DFT results

Calculations on Na4P3 (space group Cmcm) with r²SCAN yield a formation energy relative to the convex hull of 3 meV/atom, a cohesive energy of 2.57 eV/atom, a density of states at the Fermi energy of 0.14 per eV per atom, a bare Sommerfeld coefficient of 2.24 mJ/(mol K²) and a ρ of 2.02 g/cm3.
Calculations on tetragonal Mg₂CrPd₉ (space group P4/mmm) with r²SCAN yield a formation energy relative to the convex hull of 3 meV/atom, a cohesive energy of 4.02 eV/atom, a density of states at the Fermi energy of 0.98 per eV per atom, a bare Sommerfeld coefficient of 27.7 mJ/(mol K²) and a ρ of 9.74 g/cm3.
Calculations on Pd6Au2Zn (space group C2/m) with r²SCAN yield a formation energy relative to the convex hull of 5 meV/atom, a cohesive energy of 3.86 eV/atom, a density of states at the Fermi energy of 0.76 per eV per atom, a bare Sommerfeld coefficient of 16.02 mJ/(mol K²), a ρ of 13.23 g/cm3 and a ΔEf with SOC of -0.210 eV/atom.
With r²SCAN, we obtain for hexagonal TiFeSi (space group P6̄2m) a formation energy relative to the convex hull of 0.0 meV/atom, a cohesive energy of 5.32 eV/atom, a density of states at the Fermi energy of 0.45 per eV per atom, a bare Sommerfeld coefficient of 3.18 mJ/(mol K²) and a ρ of 5.53 g/cm3. Experimentally, TiFeSi (ordered Fe2P-type superstructure, orthorhombic, Ima2) has a density of 5.57 g/cm³ (directly measured density).
Calculations on tetragonal YPd₁₅Sb₄ (space group P4/mmm) with r²SCAN yield a formation energy relative to the convex hull of 54 meV/atom, a cohesive energy of 4.25 eV/atom, a density of states at the Fermi energy of 0.51 per eV per atom, a bare Sommerfeld coefficient of 24.0 mJ/(mol K²), a ρ of 10.98 g/cm3 and a ΔEf with SOC of -0.457 eV/atom.
Calculations on monoclinic Au₈Sn₃Bi₃ (space group C2/m) with r²SCAN yield a formation energy relative to the convex hull of 54 meV/atom, a cohesive energy of 3.15 eV/atom, a density of states at the Fermi energy of 0.39 per eV per atom, a bare Sommerfeld coefficient of 12.9 mJ/(mol K²), a ρ of 12.73 g/cm3 and a ΔEf with SOC of 0.010 eV/atom.
Calculations on cubic HfZrCoCu (space group F4̄3m) with r²SCAN yield a formation energy relative to the convex hull of 72 meV/atom, a cohesive energy of 5.38 eV/atom, a density of states at the Fermi energy of 0.60 per eV per atom, a bare Sommerfeld coefficient of 5.60 mJ/(mol K²), a ρ of 9.78 g/cm3 and a ΔEf with SOC of -0.220 eV/atom.
With r²SCAN, we obtain for monoclinic Cr₄Rh₂Ir₃ (space group C2/m) a formation energy relative to the convex hull of 38 meV/atom, a cohesive energy of 5.31 eV/atom, a density of states at the Fermi energy of 0.86 per eV per atom, a bare Sommerfeld coefficient of 18.18 mJ/(mol K²), a ρ of 13.38 g/cm3 and a ΔEf with SOC of -0.184 eV/atom.
Calculations on Cu2Au6In (space group C2/m) with r²SCAN yield a formation energy relative to the convex hull of 33 meV/atom, a cohesive energy of 3.47 eV/atom, a density of states at the Fermi energy of 0.26 per eV per atom, a bare Sommerfeld coefficient of 5.40 mJ/(mol K²), a ρ of 15.73 g/cm3 and a ΔEf with SOC of -0.067 eV/atom.
Calculations on monoclinic SrP₂ (space group P2₁/m) with r²SCAN yield a formation energy relative to the convex hull of 95 meV/atom, a cohesive energy of 3.72 eV/atom, a density of states at the Fermi energy of 0.20 per eV per atom, a bare Sommerfeld coefficient of 1.41 mJ/(mol K²) and a ρ of 3.58 g/cm3.
Calculations on tetragonal Mg₅Au₄Zn₄ (space group I4/m) with r²SCAN yield a formation energy relative to the convex hull of 31 meV/atom, a cohesive energy of 2.56 eV/atom, a density of states at the Fermi energy of 0.26 per eV per atom, a bare Sommerfeld coefficient of 8.1 mJ/(mol K²), a ρ of 8.38 g/cm3 and a ΔEf with SOC of -0.407 eV/atom.
With r²SCAN, we obtain for RhAl6 (space group Cmcm) a formation energy relative to the convex hull of 55 meV/atom, a cohesive energy of 4.21 eV/atom, a density of states at the Fermi energy of 0.35 per eV per atom, a bare Sommerfeld coefficient of 5.74 mJ/(mol K²) and a ρ of 4.04 g/cm3.
Calculations on Ti6GeSb2 (space group P-62m) with r²SCAN yield a formation energy relative to the convex hull of 0.0 meV/atom, a cohesive energy of 4.73 eV/atom, a density of states at the Fermi energy of 0.37 per eV per atom, a bare Sommerfeld coefficient of 7.92 mJ/(mol K²), a ρ of 6.19 g/cm3 and a ΔEf with SOC of -0.607 eV/atom.
Calculations on La4RuGa (space group C2/c) with r²SCAN yield a formation energy relative to the convex hull of 36 meV/atom, a cohesive energy of 4.53 eV/atom, a density of states at the Fermi energy of 0.65 per eV per atom, a bare Sommerfeld coefficient of 9.12 mJ/(mol K²) and a ρ of 6.71 g/cm3.
Calculations on monoclinic Cs₃Ge₂S₄ (space group C2/c) with r2SCAN+rVV10 yield a formation energy relative to the convex hull of 177 meV/atom, a cohesive energy of 3.45 eV/atom, a density of states at the Fermi energy of 0.39 per eV per atom, a bare Sommerfeld coefficient of 8.19 mJ/(mol K²) and a ρ of 3.58 g/cm3.
Calculations on ScNiIrGa (space group I-4m2) with r²SCAN yield a formation energy relative to the convex hull of 64 meV/atom, a cohesive energy of 5.36 eV/atom, a density of states at the Fermi energy of 0.31 per eV per atom, a bare Sommerfeld coefficient of 2.92 mJ/(mol K²), a ρ of 10.53 g/cm3 and a ΔEf with SOC of -0.690 eV/atom.
With r²SCAN, we obtain for orthorhombic SrNiAl₄ (space group Cmcm) a formation energy relative to the convex hull of 76 meV/atom, a cohesive energy of 3.83 eV/atom, a density of states at the Fermi energy of 0.31 per eV per atom, a bare Sommerfeld coefficient of 4.44 mJ/(mol K²) and a ρ of 3.78 g/cm3.
Calculations on tetragonal Sr₂Rh₄GaSn₃ (space group P4̄m2) with r²SCAN yield a formation energy relative to the convex hull of 21 meV/atom, a cohesive energy of 4.48 eV/atom, a density of states at the Fermi energy of 0.49 per eV per atom, a bare Sommerfeld coefficient of 11.5 mJ/(mol K²), a ρ of 7.84 g/cm3 and a ΔEf with SOC of -0.679 eV/atom.
Calculations on tetragonal La₂Ni₄Ge₃P (space group P4mm) with r²SCAN yield a formation energy relative to the convex hull of 16 meV/atom, a cohesive energy of 4.95 eV/atom, a density of states at the Fermi energy of 0.62 per eV per atom, a bare Sommerfeld coefficient of 14.7 mJ/(mol K²) and a ρ of 7.51 g/cm3.
With r²SCAN, we obtain for monoclinic Sc₈PtAu₂ (space group C2/m) a formation energy relative to the convex hull of 26 meV/atom, a cohesive energy of 4.72 eV/atom, a density of states at the Fermi energy of 0.35 per eV per atom, a bare Sommerfeld coefficient of 9.1 mJ/(mol K²), a ρ of 6.69 g/cm3 and a ΔEf with SOC of -0.672 eV/atom.
Calculations on tetragonal SrZn₄Ga₃ (space group P4/mmm) with r²SCAN yield a formation energy relative to the convex hull of 68 meV/atom, a cohesive energy of 2.28 eV/atom, a density of states at the Fermi energy of 0.30 per eV per atom, a bare Sommerfeld coefficient of 5.76 mJ/(mol K²) and a ρ of 6.11 g/cm3.
With r²SCAN, we obtain for trigonal Ta₃WCr₈ (space group P3m1) a formation energy relative to the convex hull of 147 meV/atom, a cohesive energy of 4.85 eV/atom, a density of states at the Fermi energy of 0.93 per eV per atom, a bare Sommerfeld coefficient of 26.3 mJ/(mol K²), a ρ of 11.73 g/cm3 and a ΔEf with SOC of 0.122 eV/atom.
Calculations on orthorhombic Fe₂ZnAl (space group Cmmm) with r²SCAN yield a formation energy relative to the convex hull of 49 meV/atom, a cohesive energy of 3.72 eV/atom, a density of states at the Fermi energy of 0.49 per eV per atom, a bare Sommerfeld coefficient of 4.56 mJ/(mol K²) and a ρ of 6.69 g/cm3.
With r²SCAN, we obtain for tetragonal Ca₂Pt₄ZnSn₃ (space group P4̄m2) a formation energy relative to the convex hull of 67 meV/atom, a cohesive energy of 4.60 eV/atom, a density of states at the Fermi energy of 0.54 per eV per atom, a bare Sommerfeld coefficient of 12.6 mJ/(mol K²), a ρ of 10 g/cm3 and a ΔEf with SOC of -0.753 eV/atom.
With r²SCAN, we obtain for tetragonal La₃RuPt₂ (space group P4/mmm) a formation energy relative to the convex hull of 111 meV/atom, a cohesive energy of 5.73 eV/atom, a density of states at the Fermi energy of 0.45 per eV per atom, a bare Sommerfeld coefficient of 6.36 mJ/(mol K²), a ρ of 10.59 g/cm3 and a ΔEf with SOC of -0.788 eV/atom.
With r2SCAN+rVV10, we obtain for hexagonal Tl₅Ca₃Br₁₂ (space group P6̄2m) a formation energy relative to the convex hull of 30 meV/atom, a cohesive energy of 3.33 eV/atom, a density of states at the Fermi energy of 0.34 per eV per atom, a bare Sommerfeld coefficient of 16.2 mJ/(mol K²), a ρ of 5.41 g/cm3 and a ΔEf with SOC of -1.472 eV/atom.
With r²SCAN, we obtain for orthorhombic YSc₂Se₃ (space group Immm) a formation energy relative to the convex hull of 35 meV/atom, a cohesive energy of 5.15 eV/atom, a density of states at the Fermi energy of 0.55 per eV per atom, a bare Sommerfeld coefficient of 7.80 mJ/(mol K²) and a ρ of 5.33 g/cm3.
Calculations on Ag7BiF12 (space group R-3) with r²SCAN yield a formation energy relative to the convex hull of 99 meV/atom, a cohesive energy of 3.06 eV/atom, a density of states at the Fermi energy of 0.47 per eV per atom, a bare Sommerfeld coefficient of 22.2 mJ/(mol K²), a ρ of 6.40 g/cm3 and a ΔEf with SOC of -1.381 eV/atom.
With r²SCAN, we obtain for tetragonal Ti₂PdAu (space group P4/mmm) a formation energy relative to the convex hull of 60 meV/atom, a cohesive energy of 4.70 eV/atom, a density of states at the Fermi energy of 0.81 per eV per atom, a bare Sommerfeld coefficient of 7.64 mJ/(mol K²), a ρ of 10.26 g/cm3 and a ΔEf with SOC of -0.498 eV/atom.
Calculations on tetragonal Hf₂ZnIn (space group P4/mmm) with r²SCAN yield a formation energy relative to the convex hull of 63 meV/atom, a cohesive energy of 4.35 eV/atom, a density of states at the Fermi energy of 0.69 per eV per atom, a bare Sommerfeld coefficient of 6.52 mJ/(mol K²), a ρ of 11.38 g/cm3 and a ΔEf with SOC of -0.203 eV/atom.
With r²SCAN, we obtain for rhombohedral Zr₂TaFe₈Al (space group R3m) a formation energy relative to the convex hull of 32 meV/atom, a cohesive energy of 5.19 eV/atom, a density of states at the Fermi energy of 0.54 per eV per atom, a bare Sommerfeld coefficient of 15.4 mJ/(mol K²), a ρ of 8.32 g/cm3 and a ΔEf with SOC of -0.170 eV/atom.
Calculations on tetragonal Ca₂Au₄Zn₃Ge (space group P4̄m2) with r²SCAN yield a formation energy relative to the convex hull of 62 meV/atom, a cohesive energy of 3.12 eV/atom, a density of states at the Fermi energy of 0.37 per eV per atom, a bare Sommerfeld coefficient of 8.8 mJ/(mol K²), a ρ of 9.36 g/cm3 and a ΔEf with SOC of -0.519 eV/atom.